DFT results

## Mg4TaNbO9 [#158]
PBEsol results
calculated direct band gap: 3.885 eV

## RbMn3AlO8 [#8]
r2SCAN+U results
T_MF: 108 K
bandwidth of spin-wave excitations: 36 meV
lowest magnon velocity: 0.78 km s⁻¹

## Ta2Sb2S7 [Imm2], O on S's site, site 4d at 0 0.11 0.85, in the growth that favours it most
r2SCAN+rVV10 with HSE06 band edges results
ΔE_f(q = +2) with the Fermi energy at the VBM: 1.17 eV
ΔE_f(q = +1) with the Fermi energy at the VBM: 0.84 eV
ΔE_f(q = 0) with the Fermi energy at the VBM: 0.85 eV

## amorphous GeTeSe (atomic ratio Ge:Te:Se = 47:23:30)
r2SCAN with HSE06's shift results
remark: a learned potential made the glass; this method failed a lab check: Tauc gap, between like materials
calculated band gap energy by the Tauc method: 0.641 eV

## CuGaSeS [#24], electrons as charge carriers
HSE06+SOC results
Seebeck coefficient at 900 K and a carrier concentration of 1e+18 cm⁻³: -407 μV/K
Seebeck coefficient at 900 K and a carrier concentration of 1e+19 cm⁻³: -218 μV/K
Seebeck coefficient at 900 K and a carrier concentration of 1e+20 cm⁻³: -81 μV/K

## SrMgSbF [P4/nmm]
r²SCAN results
phonon cutoff frequency: 325 1/cm
ω_LO,max at Γ: 324 1/cm
mean phonon frequency: 167 1/cm
equivalent Debye temperature for the first phonon frequency moment: 320 K
width of the largest phonon bandgap: 23 1/cm
ZPVE: 31.0 meV/atom

## Hg2NpO4 [#2]
r2SCAN+rVV10 results
remark: without scattering by spins
κ_L along a at 300 K (BTE, r2SCAN): 4.38 W m-1 K-1
component of the lattice thermal conductivity tensor along b at 300 K (DFT-r2SCAN, BTE): 1.84 W m-1 K-1
r2SCAN BTE lattice thermal conductivity along c at 300 K: 2.93 W m-1 K-1
isotopically pure average lattice thermal conductivity at 300 K (r2SCAN, BTE): 2.82 W m-1 K-1
lattice thermal conductivity along the most conductive direction at 300 K (BTE, r2SCAN): 4.91 W m-1 K-1

## Pd2Co3Pt2Ni [I-4m2]
PBEsol+DMFT results
largest local d moment surviving at long times in the paramagnet: 1.777 μ_B
max. instantaneous d moment: 1.967 μ_B

## Ba2CaAg [#99]
r²SCAN results
mean Bader atomic volume of barium: 47.9 Å^3
mean Bader atomic volume of calcium: 30.6 Å^3
mean Bader atomic volume of silver: 46.4 Å^3

## Sr3TaO5 [R-3]
r²SCAN results
mass density: 5.93 g/cm3
energy above the lowest-energy combination of other phases: 61 meV/atom
crystal binding energy relative to isolated atoms: 6.12 eV atom⁻¹

## IrAsP [#4]
r2SCAN+SOC results
valence-band spin splitting Δ_v: 7 meV
spin-orbit-induced spin splitting in the conduction band: 0.00 meV
coefficient α of the linear-in-k spin splitting in the conduction band: 0.08 eV Å

## Zr2NiGe [#11]
r²SCAN results
44 component of the elastic stiffness tensor in Voigt notation: 93.6 GPa
55 component of the elastic stiffness tensor in Voigt notation: 65.0 GPa
66 component of the elastic stiffness tensor in Voigt notation: 87.0 GPa
15 component of the elastic stiffness tensor in Voigt notation: 1.2 GPa
25 component of the elastic stiffness tensor in Voigt notation: -9.0 GPa
35 component of the elastic stiffness tensor in Voigt notation: 14.2 GPa